* orthorhombic WMo5 (Cmmm, orthorhombic): r2SCAN interband ε2 (3 eV) 24, interband ε2 (5 eV) 24
* rhombohedral La3Mg7In2 (R-3m, rhombohedral): r2SCAN interband ε2 (0.5 eV) 78, interband ε2 (0.75 eV) 47, interband ε2 (1 eV) 42, interband ε2 (1.25 eV) 37, interband ε2 (1.5 eV) 32, interband ε2 (2 eV) 18
* rhombohedral InTi4Se8 (R-3m, rhombohedral): r2SCAN+rVV10 interband ε2 (0.5 eV) 16, interband ε2 (0.75 eV) 22, interband ε2 (1 eV) 18, interband ε2 (1.25 eV) 15, interband ε2 (1.5 eV) 14, interband ε2 (2 eV) 8.7
* tetragonal YZrBi (P4/nmm, tetragonal): r2SCAN+rVV10 interband ε2 (3 eV) 13, interband ε2 (5 eV) 9.2